DFT results

crystal & space group & case & method & result \\
\hline
ScCd4KTe6 & P-3m1 & bands: hse06, direction: fastest, kelvin: 300, field: 100, length: 50 & ensemble Monte Carlo (on r²SCAN's valleys corrected by HSE06) & v_drift (electrons, F = 100 kV/cm) 0.31 10⁷ cm/s; average electron energy at 100 kV/cm 0.056 eV; electron v_avg from x = 0 to 50 nm under an applied field of 100 kV/cm 0.30 10⁷ cm/s; electron drift mobility in the field direction from Monte Carlo simulation 36 cm2/V·s \\
HgAg2SiS4 & I-42m & - & ensemble Monte Carlo (on r²SCAN's valleys corrected by HSE06) & v_drift (electrons, F = 100 kV/cm) 1.39 10⁷ cm/s \\